DFT results

1. LiSrP [P6_3/mmc]: HSE06 volume of the conventional unit cell (6 atoms) 132.4 Å³
2. LiNi2Sn [Fm-3m]: SCAN volume of the conventional unit cell 206.6 Å³, number of formula units Z 4
3. Ba3Al3N5 [C2/c]: r²SCAN volume of the conventional unit cell (Z = 8) 1485 Å³
4. Cs2Pb2USe6 [C2/m]: r²SCAN+rVV10 volume of the conventional unit cell 792.7 Å³, number of formula units Z 2, volume per atom 36.03 Å³